Computed values

When a (001) slab of BiMg6Sn5 (Immm) (7.2 Å thin film) is calculated with r²SCAN+D3(BJ) (remark: doubtful), the work function is 4.00 eV. When a (211) slab of Ta5W4 (I4/mmm) is calculated with r2SCAN meta-GGA, the work function is 4.32 eV. When the (01-12) surface of Ba6Os2ON6 (R-3) (ending in half a plane of Ba over 2 N) is calculated with r2SCAN meta-GGA, the work function is 2.01 eV. We ran r2SCAN meta-GGA on a (100) slab of Au2GaLaSn (P4/nmm) (outermost layer Au2GaLaSn, subsurface Au2GaLaSn) and found that its work function is 4.19 eV. We ran HSE06 hybrid DFT on a (010) slab of InIr (C2/m) (6.7 Å thin film) and found that its work function is 4.67 eV. When a (10-1) slab of HfN6Sc5 (C2/m) is calculated with r2SCAN meta-GGA, the work function is 2.36 eV. We ran r2SCAN meta-GGA on the (011) surface of La2YRhAl3Si2 (Amm2) (ending in half a plane of Al over LaRhAl) and found that its work function is 3.49 eV. When a (101) slab of TaW (Imma) (outermost layer W, subsurface Ta) is calculated with r2SCAN meta-GGA, the work function is 3.90 eV. We ran DFT (PBEsol) on a (10-10) slab of Ag5Al (approximately 9 Å in thickness, {11-20}-oriented in the parent hexagonal frame, lithium in place of the outermost silver) and found that its work function is 2.91 eV. We ran r2SCAN meta-GGA on a (100) slab of Heusler CrFe2Si (outermost layer CrSi, subsurface 2 Fe) and found that its work function is 3.73 eV. When the (310) surface of Hf5ON4 (I4/m) is calculated with r2SCAN meta-GGA, the work function is 2.19 eV. We ran r2SCAN meta-GGA on a (11-20) slab of CoGaZr (P-62m) (outermost layer Ga, subsurface 2 Zr) and found that its work function is 3.87 eV. When a (010) slab of Cr8P5 (Amm2) (outermost layer P, subsurface Cr) is calculated with r2SCAN meta-GGA, the work function is 4.51 eV. When the (11-1) surface of Cu2HgGeTeSe3 (Cm) (ending in Se over Cu and Se) is calculated with r²SCAN+rVV10, the work function is 5.66 eV. We ran HSE06 hybrid DFT on a (110) slab of FeIr2Rh (Pmm2) (6.5 Å thin film) (remark: not the ground state; doubtful) and found that its work function is 5.03 eV. We ran r2SCAN meta-GGA on a (100) slab of AsGe3Ti2 (Amm2) and found that its work function is 4.45 eV. We ran r2SCAN meta-GGA on a (001) slab of Al4MoTi (film thickness ca. 12 Å, Miller indices {001} in the underlying tetragonal lattice, Cu substitution at the outermost Ti positions) and found that its work function is 4.62 eV. We ran r2SCAN meta-GGA on a (111) slab of D03-ordered AlFe3 (outermost layer Fe, subsurface Al) and found that its work function is 3.87 eV. We ran r2SCAN meta-GGA on a (110) slab of Ga3Pt5 (Cmmm) (outermost layer a half-occupied layer of Ga, subsurface Pt) and found that its work function is 4.87 eV. We ran r2SCAN meta-GGA on a (100) slab of FeGaRhTi (F-43m) (outermost layer FeRh, subsurface TiGa) and found that its work function is 4.32 eV. When the (110) surface of Nb3Ir (Pm-3n) (ending in Nb over Nb and Ir) is calculated with r2SCAN meta-GGA, the work function is 3.98 eV. When the (100) surface of RhO2 (P42/mnm) (ending in O over Rh) is calculated with r2SCAN meta-GGA, the work function is 6.39 eV. We ran DFT (PBEsol) on a (110) slab of AuIn8 (I4/mmm) (13.9 Å thin film) and found that its work function is 4.12 eV. We ran r2SCAN meta-GGA on a (110) slab of Nb8O14Sr (Pbam) (outermost layer Nb, subsurface 2 O) and found that its work function is 4.37 eV. We ran r2SCAN meta-GGA on a (011) slab of B2DyFe5 (Immm) and found that its work function is 3.39 eV. When a (001) slab of Cu8Pt (I4/mmm) (7.3 Å thin film) is calculated with HSE06 hybrid DFT (remark: doubtful), the work function is 4.48 eV. We ran DFT (PBEsol) on Cl substituting for Se in a sheet of VSe2 (1 in 24) and found that its work function is 5.40 eV. We ran r2SCAN meta-GGA on the (10-14) surface of La2SnTe (R-3m) and found that its work function is 3.62 eV. We ran r2SCAN meta-GGA on a (10-10) film of Fe3Ga (about 13 Å thick, with Ti for the outermost Fe) (remark: doubtful) and found that its work function is 3.78 eV. We ran DFT (PBEsol) on a (11-20) film of TiVC2 (about 7 Å thick (on the ordered crystal's own axes), with Ta for the outermost V) and found that its work function is 3.85 eV. When a (100) slab of Mo8P5 (Pm) (outermost layer a half-occupied layer of P, subsurface 2 Mo) is calculated with r2SCAN meta-GGA, the work function is 4.53 eV. When a (110) slab of AuBa2Cu (Fm-3m) (5.5 Å thin film) is calculated with r2SCAN meta-GGA, the work function is 2.11 eV.